First-principles data

Formula	Space group	Case	Functional	PBEsol-BTE ⟨κ$_{lat}$⟩ at 300 K [W/m-K]	PBEsol Boltzmann-transport lattice thermal conductivity κ$_{l}$ along the lowest-κ direction at 300 K [W/m-K]	κ$_{L}$,max/κ$_{L}$,min at 300 K from the PBEsol phonon BTE	Average fractional linewidth Γ/ω at T = 300 K from the phonon BTE with PBEsol force constants [%]	Fraction of lattice thermal conductivity due to wave-like tunneling at 300 K from the Boltzmann transport equation with PBEsol [%]
tetragonal HgBeSe$_{2}$	I$\bar{4}$2d	temperature: 300	Boltzmann equation in PBEsol	1.86	1.72	1.12	2.59	5.90